Computed values

Task: estimate the r2SCAN result for Li3Rh4O8 (R-3m).
Answer: magnetic moment 0.07 Bohr magnetons per atom

In experiments on UO2(SO3) (phase not stated), the formation enthalpy is -1661 kJ/mol (298.15 K, solution calorimetry).
Task: estimate the r2SCAN result for UO2(SO3) (P21/m).
Answer: enthalpy of formation -2.35 eV/atom

Q: What does r2SCAN, for one domain at 0 K give for NaSrCoH6 (F-43m)?
A: The absolute c-axis piezoelectric strain coefficient d33 is 0.0 pC/N.

Task: estimate the r2SCAN+rVV10 result for K2CdIn2Bi4 (Cmce).
Answer: calculated band-gap energy 0.00 eV

Q: What does r2SCAN give for Na2CdSiO4 (I-42m)?
A: The magnetic moment is 0.00 Bohr magnetons per atom.

Q: What does r2SCAN give for LiGa2 (Imma)?
A: The E_compound − E_competing phases is 27 meV per atom and the N(EF) is 0.21 per eV per atom.

Q: What does r2SCAN give for KAgTe (P63/mmc)?
A: The electronic dielectric permittivity εel (r2SCAN meta-GGA) is 6.68.

Task: estimate the r2SCAN result for Ta5Ge3C (P63/mcm).
Answer: V/N 15.1 A^3/atom